First-principles data

compound	space group	case	functional	remark	result
HgZnTe2	Pmn21	holes	HSE06+SOC	-	highest power factor over relaxation time (with a coefficient of at least 100 microvolt per K, 300 K) 4.9 ×10¹⁰ W/(m K² s)
Tl3V5O14	No. 157	electron transport	HSE06+SOC	-	highest power factor over relaxation time (300 K) 18 ×10¹⁰ W/(m K² s); highest power factor over relaxation time (600 K) 29 ×10¹⁰ W/(m K² s); highest power factor over relaxation time (900 K) 29 ×10¹⁰ W/(m K² s)
barium hexathiodiphosphate(IV) (Ba2P2S6)	No. 14	holes	HSE06+SOC	-	highest power factor over relaxation time (300 K) 16 ×10¹⁰ W/(m K² s); highest power factor over relaxation time (600 K) 22 ×10¹⁰ W/(m K² s); highest power factor over relaxation time (900 K) 24 ×10¹⁰ W/(m K² s)
Rb2ZnH4	No. 62	holes	HSE06+SOC	-	highest power factor over relaxation time (300 K) 11 ×10¹⁰ W/(m K² s); highest power factor over relaxation time (600 K) 15 ×10¹⁰ W/(m K² s); highest power factor over relaxation time (900 K) 17 ×10¹⁰ W/(m K² s)
beta-antimony(III,V) oxide	-	holes	HSE06+SOC	-	highest power factor over relaxation time (300 K) 10 ×10¹⁰ W/(m K² s); highest power factor over relaxation time (600 K) 21 ×10¹⁰ W/(m K² s); highest power factor over relaxation time (900 K) 28 ×10¹⁰ W/(m K² s)
Sc2SiO4(CO3)	No. 2	holes	HSE06+SOC	The holes are so heavy that they may hop rather than move in bands, which the calculation assumes	highest power factor over relaxation time (300 K) 9.7 ×10¹⁰ W/(m K² s); highest power factor over relaxation time (600 K) 11 ×10¹⁰ W/(m K² s); highest power factor over relaxation time (900 K) 11 ×10¹⁰ W/(m K² s)
ordered Hf0.5Zr0.5O2	No. 125	electron transport	HSE06+SOC	-	highest power factor over relaxation time (300 K) 3.7 ×10¹⁰ W/(m K² s); highest power factor over relaxation time (600 K) 9.8 ×10¹⁰ W/(m K² s); highest power factor over relaxation time (900 K) 17 ×10¹⁰ W/(m K² s)
BaNb4O11	No. 182	holes	HSE06+SOC	-	highest power factor over relaxation time (300 K) 14 ×10¹⁰ W/(m K² s); highest power factor over relaxation time (600 K) 22 ×10¹⁰ W/(m K² s); highest power factor over relaxation time (900 K) 22 ×10¹⁰ W/(m K² s)